Task: estimate the r2SCAN result for Pd6Cu5Ag in Cmmm.
Answer: perceptual lightness L* 82, a* 1, b* 6 and CIELAB chroma C* 6

Q: What does r2SCAN give for Ga2Zn4Mg3 in #12?
A: The perceptual lightness L* is 90, the a* is -1, the b* is -3 and the CIELAB chroma C* is 3.

Task: estimate the r2SCAN result for Sn4Ag3ScLa2 in #115.
Answer: perceptual lightness L* 78, a* -3, b* 5 and CIELAB chroma C* 5

Task: estimate the r²SCAN+rVV10 result for PrSbTe in #129.
Answer: perceptual lightness L* 62, a* 6, b* -12 and CIELAB chroma C* 14